r2SCAN gives BaAu3GaS4 (barium gold gallium sulfide) (space group Pbca, #61) a crystal density of 6.57 g/cm^3, an E_compound − E_competing phases of 6 meV per atom and an E_coh of 3.88 eV per atom. SOGGA gives VCr2Mn3 (space group P4/mmm) a DOS within ~0.2 eV of E_F of 1.351 states/eV per atom.